Crystal  Space group  Theory  Remark  Result
ordered AlP0.25As0.25Sb0.5  #121  MACE-MPA-0 (machine-learned potential)  -  unit cell volume (16 atoms) 408.0 Å³; volume per atom 25.50 Å³
titanium molybdenum nitride TiMo2N  #129  PET-OMAD-S (machine-learned potential)  -  unit cell volume (8 atoms) 99.90 Å³
Sr5Mn5O13  P4/m  PBEsol  not the ground state  unit cell volume (23 atoms) 277.8 Å³
zvyagintsevite (Pd3Pb)  -  rev-vdW-DF2  -  unit cell volume (4 atoms) 67.92 Å³
Cd2Hg4STe5  #156  SOGGA  -  unit cell volume 389.1 Å³; number of atoms in the cell 12
Sc2Pd4GeSi  #38  r2SCAN  -  unit cell volume 259.7 Å³; number of formula units Z 2; volume per atom 16.23 Å³
Ir3Pd intermetallic  #221  PET-OMat-S (machine-learned potential)  -  unit cell volume 58.69 Å³; number of atoms in the cell 4
potassium lanthanum hafnium oxide KLaHf2O6  #123  revTPSS  -  unit cell volume (10 atoms) 138.2 Å³
B3N2P  P3m1  GFN1-xTB (tight binding)  -  unit cell volume 47.08 Å³; number of formula units Z 1
strontium copper silicide SrCuSi  #187  PBEsol  -  unit cell volume 65.83 Å³; number of formula units Z 1
Mg2CdHgZn2Te6  #5  PBEsol  -  unit cell volume 763.9 Å³; number of atoms in the cell 24; volume per atom 31.83 Å³
simple cubic bismuth  #221  LDA  -  unit cell volume (1 atom) 32.81 Å³; volume per atom 32.81 Å³
LaAg4Ga2 intermetallic  #139  PET-OMat-S (machine-learned potential)  -  unit cell volume 280.9 Å³; number of atoms in the cell 14; volume per atom 20.06 Å³
ordered MgSe0.25Te0.75  #160  r2SCAN  -  unit cell volume (hexagonal axes) 761.5 Å³; number of atoms in the cell 24; volume per atom 31.73 Å³
Zr4CdC2As  #187  SevenNet-0 (machine-learned potential)  -  unit cell volume 141.3 Å³; number of formula units Z 1; volume per atom 17.66 Å³
Sc2Zn5In  Amm2  r2SCAN  -  unit cell volume (Z = 2) 275.7 Å³
scandium titanium magnesium nitride Sc2TiMgN  #123  HSE06  -  unit cell volume 84.20 Å³; number of formula units Z 1; volume per atom 16.84 Å³
potassium tellurite  #147  PBEsol  -  unit cell volume (12 atoms) 238.5 Å³; volume per atom 19.88 Å³
tantalum nitride Ta4N5  #87  PET-OMat-S (machine-learned potential)  -  unit cell volume (18 atoms) 203.3 Å³
Hf4Se3S5  #8  PET-OMAD-S+D3(BJ) (machine-learned potential)  -  unit cell volume 509.2 Å³; number of formula units Z 2
ordered Hf0.5Ti0.5AuCuIn  #82  r2SCAN  -  unit cell volume (32 atoms) 564.4 Å³
strontium hexafluorotitanate  #166  vdW-DF2  -  unit cell volume (hexagonal axes, Z = 3) 328.8 Å³; volume per atom 13.70 Å³
InGa2AlP4  I-4  r2SCAN  -  unit cell volume 345.3 Å³; number of formula units Z 2
Ni2Si  Pnma  PET-MAD-S 1.6 (machine-learned potential)  -  unit cell volume 127.2 Å³; number of formula units Z 4; volume per atom 10.60 Å³